First-principles data

La2InGa2 (space group Cmmm) | a learned potential, Reuss's bound at 300 K, on a structure that the potential relaxed and DFT didn't | Reuss bulk modulus at 300 K from a machine-learning interatomic potential: 53.6 GPa